First-principles data

## GaAl2Se3 [C2/m]
rev-vdW-DF2 results
cell volume (Z = 4): 603.4 Å³

## ZnHfErSi2 [P4/nmm]
r²SCAN results
cell volume (Z = 2): 189.3 Å³

## antifluorite dilithium oxide
DFT-LDA results
cell volume: 90.91 Å³
number of atoms in the cell: 12

## GaIn2N3 [Immm]
PET-OMat-S+D3(BJ) (machine-learned potential) results
cell volume: 140.9 Å³
number of formula units Z: 2

## SrBaPBr [R3m]
PET-OMat-S (machine-learned potential) results
cell volume (hexagonal axes): 424.6 Å³
number of formula units Z: 3

## ZnScMg2 [P4mm]
r²SCAN+SOC results
cell volume: 81.54 Å³
number of atoms in the cell: 4
volume per atom: 20.38 Å³

## bismuth tellurium iodide (BiTeI) [P3m1]
OFR2 results
cell volume: 114.5 Å³
number of atoms in the cell: 3

## Rh3LiSi2 [P-3m1]
r²SCAN results
cell volume (6 atoms): 73.02 Å³